[r²SCAN+rVV10] Sb2TeCl (R-3m): total spin moment = 0.00 μB/formula unit
[r²SCAN+rVV10] AgGeSiTe4 (C2/c, No. 15): magnetic moment per formula unit = 0.00 μB